[r2SCAN+rVV10 with HSE06 band edges] Ba1 F10 Te2 (#15) (remark: only lower bounds): n type limit below conduction band = 2.12 eV